compound  space group  case  theory  result
BaCrF₄  I4/mcm, no. 140  (100) facet, top layer 2 F, then BaCr, from the bulk band edges  HSE06  CBM depth below vacuum 1.54 eV
LaRhSb₂  P4/nmm, no. 129  -  r²SCAN+rVV10  ΔE_f -0.96 eV per atom
ordered Cd₀.₇₅Zn₀.₂₅S₀.₂₅Se₀.₇₅  P3m1, no. 156  -  Stillinger-Weber (force field)  bulk modulus B 62 GPa
hexagonal WB₂(0001) with a hexagonal LaCu₂(101̄1) overlayer  -  -  r²SCAN+rVV10  work of separation 3.40 J/m2; shortest distance across the interface 2.46 angstrom; CPD -2.02 eV
PdCu₆Zn₂  Immm, no. 71  -  r2SCAN  real relative permittivity (n² − k²) at 633 nm -15; dielectric loss factor ε″ at 633 nm wavelength 11
ordered Ge₀.₅Si₀.₅  P3̄m1, no. 164  for T = 600 K  r2SCAN  force from third-order IFCs as % of that from second-order IFCs at classical thermal displacements 20; percentage contribution of four-phonon processes to the scattering of heat-carrying phonons 14; percentage contribution of tunneling to thermal conductivity 0.00
Ba2La3Sn4  P21/c  -  r2SCAN  total magnetic moment per atom 0.10 μB/atom
Zr₃C₂Bi  P6₃/mmc, no. 194  spin-orbit: if heavy  the bands' velocities (r²SCAN, with PBEsol's spin-orbit correction)  r2SCAN plasma frequency 4.82 eV